{"compound": "Pd3RuSc4", "space_group": "P4/mmm, No. 123", "method": "r2SCAN meta-GGA", "B0 [GPa]": 128}
{"compound": "LaP5Y4", "space_group": "Immm, No. 71", "method": "r2SCAN meta-GGA", "electric field gradient Vzz at La [×10²¹ V/m²]": -4.58, "asymmetry parameter η of the La EFG tensor": 0.23, "unsigned quadrupole coupling constant (QCC) of La [MHz]": 22.8, "highest ν_NQR(La) [MHz]": 4.86}
{"compound": "BaSr5Zn6", "space_group": "Cmmm, No. 65", "method": "r2SCAN meta-GGA", "unscreened intraband plasma energy [eV]": 4.09, "minimum unscreened plasma energy over polarizations [eV]": 4.00, "lowest plasmon energy [eV]": 9.26, "localized surface plasmon resonance quality factor −ε1/ε2 at 633 nm": 0.62, "solar absorptance at zero transmittance [%]": 32, "T_vis of a 10 nm film [%]": 39}
{"compound": "Fm-3m Co2MnGe(111) on P-3m1 BaMg2As2(0001)", "method": "r²SCAN+rVV10", "shortest interatomic distance across the interface [Å]": 2.35, "dipole-induced potential shift at the interface [eV]": 0.968}
{"compound": "Mg4S3Se3Sn2", "space_group": "Cm, No. 8", "method": "DFT (PBEsol)", "remark": "without LO-TO splitting", "ω_max(Γ) [cm-1]": 293}
{"compound": "Mo3Se4Te2", "space_group": "P3m1", "system": "at 4 GPa", "method": "rev-vdW-DF2", "atomic volume [Å³/atom]": 21.2}
{"compound": "Pu2O2Cl5", "space_group": "Cmmm", "method": "r²SCAN+U", "Cl 3p orbital occupancy per atom": 5.3, "EF-referenced center of mass of the occupied Cl 3p partial DOS [eV]": -1.84}
{"compound": "PtTiY", "space_group": "P-62m, No. 189", "method": "r2SCAN meta-GGA", "enthalpy of formation [eV/atom]": -0.89}
{"compound": "SeSn", "space_group": "Fmm2, No. 42", "method": "r²SCAN+rVV10", "orbital-resolved DOS at EF for Sn 5s (eV⁻¹ per Sn atom)": 0.020, "orbital-resolved DOS at EF for Sn 5p (eV⁻¹ per Sn atom)": 0.040, "orbital-resolved DOS at EF for Se 4p (eV⁻¹ per Se atom)": 0.024}
{"compound": "Pnma PtSi(101) on R-3m Bi2Se3(0001)", "method": "r²SCAN+rVV10", "shortest interatomic distance across the interface [Å]": 2.55, "dipole-induced potential shift at the interface [eV]": 0.25}
{"compound": "TiSi2(111) [Fddd]/monoclinic HfO2(11-1)", "method": "r²SCAN+rVV10 with HSE06 band edges", "remark": "this method failed a lab check: a barrier's change between two metals on one substrate", "electron Schottky barrier [eV]": 1.34, "hole Schottky barrier [eV]": 4.33}
{"compound": "CoPa2S5Zr", "space_group": "Cmc21, No. 36", "method": "HSE06 hybrid DFT", "max abs(m) in Co atomic spheres [μ_B]": 1.35, "max abs(m) in Pa atomic spheres [μ_B]": 0.91, "max abs(m) in Zr atomic spheres [μ_B]": 0.19}
{"compound": "CuNiO2", "space_group": "I4122, No. 98", "system": "+1% biaxial strain in the (100) plane", "method": "r2SCAN meta-GGA", "unit cell dimension c [Å]": 10.17, "mass per unit volume [g/cc]": 6.266, "mean distance to the closest neighbouring atom [Å]": 1.890, "distance from oxygen to the closest atom in its first coordination shell [Å]": 1.875, "largest O–ligand distance in the first coordination shell [Å]": 1.935, "out-of-plane strain normal to (100) [%]": -1.603}
{"compound": "FrTl2Cl3", "space_group": "I4/mmm", "system": "(100) surface, 4.7 Å film", "method": "HSE06 hybrid DFT", "mean distance to the closest neighbouring atom [Å]": 3.083, "extent of the slab's atomic coordinates along the surface normal [Å]": 3.293, "shortest nearest-neighbor distance [Å]": 2.997}
{"compound": "Cs2WS4", "space_group": "Pnma", "method": "r²SCAN+rVV10", "Cs RMS displacement per axis at 298 K [Å]": 0.161, "W RMS displacement per axis at 298 K [Å]": 0.126, "S RMS displacement per axis at 298 K [Å]": 0.167}
{"compound": "Na2O6SnTe", "space_group": "R3, No. 146", "system": "+2% uniaxial strain along [0001]", "method": "r2SCAN meta-GGA", "calculated Eg [eV]": 3.36}